crystal & symmetry & functional & remark & result \\
\hline
EuGa4 & I4/mmm & DFT (PBEsol) & - & total magnetic moment 6.88 μB/formula unit \\
Fe2Mn3 & R-3m & r2SCAN meta-GGA & the magnetic order is undecided & total magnetic moment 0.00 μB/formula unit \\
GeMn2 & P4/nmm & r2SCAN meta-GGA & - & net magnetic moment 0.00 μB/formula unit \\
AgK3Te2 & Ibam & r2SCAN meta-GGA & - & magnetic moment 0.00 μB/formula unit \\
FeP4Ru6 & P-6m2 & r2SCAN meta-GGA & - & total magnetic moment 0.00 μB/formula unit \\
TaI2OF5 & Cm & rev-vdW-DF2 & - & magnetic moment 0.00 μB/formula unit \\
CaN2Sn & Fdd2 & r2SCAN+rVV10 & - & magnetic moment per formula unit 0.00 μB \\
A15 GaV3 & Pm-3n & HSE06+D3 & in its own antiferromagnetic order & total magnetic moment per formula unit 0.00 μB \\
Cs2Li2O4Rh & Immm & r2SCAN meta-GGA & other calculations of this phase find no net moment & total magnetic moment 1.00 μB/formula unit \\
GaMn & I4/mmm & r2SCAN meta-GGA & - & total magnetic moment per formula unit 0.00 μB \\
ZrFe5B2 & Immm & MS-B86bl & - & net magnetic moment 10.04 μB per formula unit \\
Cl2Y & P6_3/mmc & DFT (PBEsol) & the magnetic order is undecided & total magnetic moment per formula unit 0.00 μB \\
AsGdLuS & R3m & r2SCAN meta-GGA & - & total magnetic moment 0.00 μB/formula unit \\
CaCu2Zr & P4/mmm & r2SCAN meta-GGA & - & total spin moment 0.00 μB per formula unit \\
Cr3O8P2 & P2_1/c & PBE+U & other calculations of this phase find no net moment & net moment 4.00 μB/formula unit \\
layered LiO2V & R-3m & r2SCAN+D4 & in its own antiferromagnetic order & magnetic moment 0.00 μB/formula unit \\
AsNiO5Zn & Pnma & r2SCAN+U & - & magnetic moment 1.00 μB per formula unit \\
AcCrGe3 & P63/mmc & r2SCAN meta-GGA & - & net moment 0.00 μB per formula unit \\
Fe4PdZr & F-43m & r2SCAN+SOC & - & net moment 9.56 μB per formula unit \\
AlGeSiTe & P-3m1 & r2SCAN+rVV10 & - & net moment 0.00 μB/formula unit \\
AgCrSe2 & Fd-3m & r2SCAN meta-GGA & - & magnetic moment per formula unit 3.0 μB \\
Ba3O7Tc2 & I4/mmm & r2SCAN meta-GGA & - & total spin moment 0.00 μB/formula unit \\
SbTi6Zn & Pm-3 & r2SCAN meta-GGA & - & magnetic moment per formula unit 0.00 μB \\
Co2Fe5Mn & Cmm2 & r2SCAN meta-GGA & another spin order may be lower & net magnetic moment 20.84 μB per formula unit \\